| Formula | Symmetry | System | Theory | Remark | Result |
|---|---|---|---|---|---|
| monolayer antimonene on HfSiS | - | - | r2SCAN+rVV10 with HSE06 band edges | this method failed a lab check: a barrier's change between two contacts, against spectra | Schottky barrier Φ_n 1.19 eV; Schottky barrier Φ_p 0.279 eV |
| Cs2RuBr6 (cesium ruthenium bromide) | Fm-3m | - | HSE | - | theoretical minimum direct energy gap 1.59 eV |
| CuGaAl4Se8 (copper gallium aluminum selenide) | P-42m | (103) facet, 2 Se termination above 2 Al, from the bulk band edges | HSE | - | surface ionization potential 6.2 eV |
| Sr2MnWO6 (strontium manganese tungsten oxide) | P2_1/c | +2.4% biaxial strain in the (100) plane | HSE | not the ground state | longest W–X distance (X = first-shell neighbor) 1.927 Å; perpendicular strain ε_⊥ along the (100) normal -1.772 % |